{"formula": "LaSc3O6", "sg": "P21/c", "xc": "r2SCAN", "magnetization M [μ_B/atom]": 0.0}
{"formula": "Co2Al5", "sg": "P63/mmc", "xc": "AM05", "site-resolved spin magnetic moment of Co [μB]": 0.00}
{"formula": "Rb3Ag2SrF9", "sg": "C2/m", "xc": "HSE06", "calculated smallest direct band-gap energy Eg,dir [eV]": 0.80}
{"formula": "Al1 Co1 Fe1 Ti1", "sg": "F4̄3m", "xc": "r2SCAN", "G [GPa]": 149, "modulus of elasticity [GPa]": 361, "Poisson's ratio ν": 0.21, "ρ [g cm⁻³]": 6.59, "bulk modulus under hydrostatic loading [GPa]": 207, "elastic anisotropy index Aᵁ": 0.00}
{"formula": "defect chalcopyrite ZnAl₂Se₄", "case": "N at the Se position, in the growth regime where the defect forms most readily", "xc": "r²SCAN with HSE06 band edges", "defect formation energy ΔHD,q (q = +1, EF = EV) [eV]": 2.78, "defect formation energy ΔHD,q (q = 0, EF = EV) [eV]": 2.85, "defect formation energy ΔHD,q (q = -1, EF = EV) [eV]": 3.71}
{"formula": "Hf1 Ni15 Zn4", "sg": "P4/mmm", "xc": "r2SCAN", "spin contribution to the total magnetic moment with SOC [μB per formula unit]": 5.59}
{"formula": "F6 K2 Ta1", "sg": "P4₂/mnm", "xc": "HSE06", "calculated E_gap [eV]": 2.0}
{"formula": "Be1 Mg1 O2", "sg": "Pna2₁", "xc": "r2SCAN", "stiffness matrix element C44 [GPa]": 104, "stiffness matrix element C55 [GPa]": 79.7, "stiffness matrix element C66 [GPa]": 90.3}
{"formula": "Cl4 Cu4 O12 Te5", "sg": "P4/n", "xc": "r2SCAN", "electron effective mass m* [m₀]": 42.00}
{"formula": "GaGeBi2", "sg": "R3m", "xc": "r²SCAN+rVV10", "magnetization M [μ_B/atom]": 0.0}
{"formula": "Au1 Ga1 Mg2", "sg": "P2₁/m", "xc": "r2SCAN", "electric field gradient Vzz at Ga [×10²¹ V/m²]": 8.21, "EFG asymmetry parameter η at the Ga site": 0.32, "absolute value of the nuclear quadrupole coupling constant of gallium [MHz]": 34.0, "maximum gallium nuclear quadrupole resonance (NQR) frequency [MHz]": 17.3}
{"formula": "Cr2Rh3Pt4", "sg": "C2/m", "xc": "r2SCAN", "n(Cr 3d) per atom summed over filled states": 4.9, "Cr 3d-band center vs. EF (occupied states) [eV]": -2.10, "n(Rh 4d) per atom summed over filled states": 8.2, "Rh 4d-band center vs. EF (occupied states) [eV]": -2.80, "n(Pt 5d) per atom summed over filled states": 8.9, "Pt 5d-band center vs. EF (occupied states) [eV]": -3.87}
{"formula": "Ca1 La2 Si2", "sg": "P4/mbm", "xc": "r2SCAN", "n(La 5d) per atom summed over filled states": 2.3, "La 5d-band center vs. EF (occupied states) [eV]": -1.59, "n(La 4f) per atom summed over filled states": 0.1, "La 4f-band center vs. EF (occupied states) [eV]": -1.24, "n(Si 3p) per atom summed over filled states": 3.2, "Si 3p-band center vs. EF (occupied states) [eV]": -1.94}
{"formula": "Co1 Cu1 Pt1 Sc1", "sg": "Pmmm", "xc": "WC", "remark": "doubtful: it includes the strain energy of another functional's geometry", "ΔEf [eV per atom]": -0.5}
{"formula": "YGaF6", "sg": "C2/m", "xc": "r²SCAN+rVV10", "calculated E_gap [eV]": 7.0}
{"formula": "Mn1 S4 Ta1", "sg": "C2/m", "xc": "r²SCAN+rVV10", "colour parameter L*": 68, "a* coordinate in CIELAB color space": -3, "color parameter b*": 1, "C* value in CIELAB color space": 3}
{"formula": "H3 N1 O6 Sr2", "sg": "P6̄2m", "xc": "r2SCAN", "remark": "signs depend on the cell's orientation", "piezoelectric strain coefficient d11 [pC/N]": -5.4}
{"formula": "Au2 Ca1 F8", "sg": "I422", "xc": "HSE06", "calculated smallest direct band-gap energy Eg,dir [eV]": 4.19, "calculated energy gap including spin-orbit interaction [eV]": 4.16, "calculated minimum direct band gap with spin-orbit coupling [eV]": 4.16}
{"formula": "diamond (111) covered by Ti", "xc": "r2SCAN", "interfacial energy σ [J/m2]": 1.86}
{"formula": "Ga9 Ni2 Sc3", "sg": "Immm", "xc": "r2SCAN", "magnetization M [μ_B/atom]": 0.0}
{"formula": "CsCl-type RuAl", "xc": "r2SCAN", "average linear coefficient of thermal expansion (CTE) at 100 K [×10⁻⁶ K⁻¹]": 3.8, "average linear coefficient of thermal expansion (CTE) at 200 K [×10⁻⁶ K⁻¹]": 6.8, "average linear coefficient of thermal expansion (CTE) at 300 K [×10⁻⁶ K⁻¹]": 7.9, "average linear coefficient of thermal expansion (CTE) at 400 K [×10⁻⁶ K⁻¹]": 8.3, "average linear coefficient of thermal expansion (CTE) at 500 K [×10⁻⁶ K⁻¹]": 8.6, "average linear coefficient of thermal expansion (CTE) at 700 K [×10⁻⁶ K⁻¹]": 8.9}
{"formula": "C12H36AgBiI12N4", "sg": "P-1", "xc": "r²SCAN+rVV10", "G [GPa]": 6.7, "modulus of elasticity [GPa]": 17.3, "Poisson's ratio ν": 0.29, "ρ [g cm⁻³]": 3.54, "bulk modulus under hydrostatic loading [GPa]": 13.6, "elastic anisotropy index Aᵁ": 0.99}
{"formula": "F-terminated diamond (110) covered by Nb₃Au", "xc": "r2SCAN", "interfacial energy σ [J/m2]": -2.30}
{"formula": "C6 Cs2 K1 Mn1 N6", "sg": "P2₁/c", "xc": "r2SCAN", "G [GPa]": 5.2, "modulus of elasticity [GPa]": 14.1, "Poisson's ratio ν": 0.35, "ρ [g cm⁻³]": 2.42, "bulk modulus under hydrostatic loading [GPa]": 15.7, "elastic anisotropy index Aᵁ": 0.89}
{"formula": "Ga3 Mn3 V2", "sg": "Immm", "xc": "r2SCAN", "imaginary dielectric function ε2 (interband only) at 0.5 eV": 30, "imaginary dielectric function ε2 (interband only) at 0.75 eV": 30, "imaginary dielectric function ε2 (interband only) at 1 eV": 31, "imaginary dielectric function ε2 (interband only) at 1.25 eV": 27, "imaginary dielectric function ε2 (interband only) at 1.5 eV": 27, "imaginary dielectric function ε2 (interband only) at 2 eV": 25}
{"formula": "Ag2 Ba3 P4 Zn2", "sg": "P3̄m1", "case": "electrons", "xc": "r²SCAN with spin–orbit coupling", "remark": "The undoped crystal's own electrons and holes change the coefficient by 10 μV/K or more up to 10²⁰ per cm³ at 300 K, up to 10²⁰ at 600 K and up to 10²⁰ at 900 K, and the second set's often at heavier doping and lower temperature too. Those values, of which some even have their sign reversed, hang on the overlap, and on giving electrons and holes the same relaxation time. r2SCAN can close a real gap", "(S²σ/τ)_max at T = 900 K [×10¹⁰ W/(m K² s)]": 41}
{"formula": "Ga1 Mg1 Sm1", "sg": "P6̄2m", "xc": "r²SCAN with spin–orbit coupling", "remark": "The undoped crystal's own electrons and holes change the coefficient by 10 μV/K or more up to 10²⁰ per cm³ at 300 K, up to 10²¹ at 600 K and up to 10²¹ at 900 K, and the second set's often at heavier doping and lower temperature too. Those values, of which some even have their sign reversed, hang on the overlap, and on giving electrons and holes the same relaxation time. r2SCAN can close a real gap. In the DFT code and without spin-orbit coupling, HSE06 gives these bands no gap", "undoped thermopower S at 300 K with relaxation time inversely proportional to the DOS [uV/K]": 14, "undoped thermopower S at 600 K with relaxation time inversely proportional to the DOS [uV/K]": 11, "undoped thermopower S at 900 K with relaxation time inversely proportional to the DOS [uV/K]": 4}
{"formula": "C₂₂H₂₈CoN₂O₁₀", "sg": "P1̄", "xc": "r²SCAN+rVV10 shifted to the HSE06 gap", "E_onset (direct absorption, α = 1/μm) [eV]": 3.22, "calculated E_onset − Eg [eV]": 0.04, "E_onset (direct absorption, α = 10/μm) [eV]": 4.70, "coefficient of direct absorption for 589 nm light [per μm]": 0.00, "ideal solar cell efficiency for a 0.5 μm thick absorber with direct absorption only [%]": 1.7}
{"formula": "Cl2 F6 Os1 Rb1", "sg": "Pmmn", "xc": "r²SCAN+rVV10", "electron effective mass m* [m₀]": 5.50}
{"formula": "Ba1 Mg1", "case": "(101) film, around 12 angstroms thick, outermost barium swapped out for lanthanum", "xc": "PBEsol", "calculated E_gap [eV]": 0.0}
{"formula": "Ge3 La3 Ni2", "sg": "Cmcm", "xc": "r2SCAN", "shortest Ni–Ge distance [Å]": 2.44, "shortest La–Ni distance [Å]": 3.00, "shortest La–Ge distance [Å]": 3.05}
{"formula": "HfMo2O8", "sg": "P-31c", "case": "interstitial Mo", "xc": "HSE06", "remark": "further charges may be stable", "E(5+/6+) - E_VBM [eV]": 0.64, "E_CBM - E(5+/6+) [eV]": 4.03, "E(4+/5+) - E_VBM [eV]": 1.28, "E_CBM - E(4+/5+) [eV]": 3.39, "E(3+/4+) - E_VBM [eV]": 1.93, "E_CBM - E(3+/4+) [eV]": 2.74}